First-principles data

Q: What does PBEsol give for CoFeV₁₀ (I4/mmm)?
A: The unit cell volume (24 atoms) is 296.0 Å³.

Q: What does HSE06 give for HfLa₂CaO₆ (R3̄)?
A: The unit cell volume (hexagonal axes, Z = 3) is 444.0 Å³ and the volume per atom is 14.80 Å³.

Task: estimate the r2SCAN result for alpha-cristobalite SiO₂ (P4₁2₁2).
Answer: unit cell volume (12 atoms) 172.1 Å³

Q: What does r2SCAN give for Pb₅Se₄Te (R3̄m)?
A: The unit cell volume (hexagonal axes) is 914.6 Å³ and the number of formula units Z is 3.

Task: estimate the r2SCAN result for CdRb₃H₅ (I4/mcm).
Answer: unit cell volume 769.0 Å³ and number of formula units Z 4

Task: estimate the PET-OMat-S (machine-learned potential) result for cubic perovskite RbGeI₃.
Answer: unit cell volume (5 atoms) 213.5 Å³

Q: What does r2SCAN give for NbNaO₂ (R3m)?
A: The unit cell volume (hexagonal axes, Z = 3) is 131.9 Å³.

Task: estimate the optB88-vdW result for GaH₃ (Immm).
Answer: unit cell volume 76.85 Å³ and number of atoms in the cell 8

Q: What does PET-MAD-S 1.6 (machine-learned potential) give for ScAgS₂ (I4̄2d)?
A: The unit cell volume (16 atoms) is 387.1 Å³.

Task: estimate the r2SCAN+D3(BJ) result for C₁₀Br₂₂ (P1̄) (remark: doubtful: the cells may differ in a second way, such as a distortion that only some of them made, so their differences needn't come from the stated change).
Answer: unit cell volume (32 atoms) 800.0 Å³

Task: estimate the rVV10 result for PbCa₂Br₆ (C2/m).
Answer: unit cell volume (Z = 2) 603.5 Å³

Task: estimate the r2SCAN result for AuCaSi (Pnma).
Answer: unit cell volume 240.8 Å³ and number of atoms in the cell 12